{"formula": "La impurity at the Co site of the CoSi2(110)/Si(110) heterointerface", "case": "impurity sheet density 1.59×10¹⁴ cm⁻²", "xc": "r2SCAN", "remark": "another sort of site lies lower; the contact is strongly strained; a lone dopant may differ; an idealized interface; this method failed its lab check", "substitutional impurity energy in the bulk of the silicon, referenced to the principal interfacial site [eV]": 1.73, "relative energy when substituting for Si in the first Si atomic layer (main interface site = 0) [eV]": -1.42, "relative total energy with the impurity replacing an interfacial Co atom, main interface site as zero [eV]": 0.00, "relative energy (Co site in bulk-like CoSi2 vs. main interface site) [eV]": 2.56, "relative energy (Si site in bulk-like CoSi2 vs. main interface site) [eV]": 2.49}
{"formula": "ZrSi2(010)/Si(001) contact with As dopant atoms on interfacial Si sites", "case": "impurity sheet density 1.69×10¹⁴ cm⁻²", "xc": "r2SCAN", "remark": "the contact is strongly strained; an idealized interface; this method failed its lab check", "solute energy measured from the principal interface site (substitutional for Si, third ZrSi2 atomic plane) [eV]": 0.08, "relative energy (Si site in bulk-like ZrSi2 vs. main interface site) [eV]": -0.20}
{"formula": "Bi_(Ge,Si) at the C49-TiSi2(010)/Si0.5Ge0.5(001) interface", "case": "impurity sheet density 1.62×10¹⁴ cm⁻²", "xc": "r2SCAN", "remark": "a lone dopant may differ; an idealized interface; this method failed its lab check", "relative energy (Si site in bulk-like Si0.5Ge0.5 vs. main interface site) [eV]": 1.55, "relative energy (Ge site in bulk-like Si0.5Ge0.5 vs. main interface site) [eV]": 1.51, "energy at the Si site in the sixth atomic layer of Si0.5Ge0.5 relative to the main interface site [eV]": 1.39, "solute energy measured from the principal interface site (substitutional for Si, third Si0.5Ge0.5 atomic plane) [eV]": 0.94, "energy of the Si-site substitutional defect in the first atomic layer on the Si0.5Ge0.5 side, relative to the primary interface site [eV]": 0.37, "energy difference between the substitutional Si site in the first atomic layer of C49-TiSi2 and the main interface site (former minus latter) [eV]": 0.00}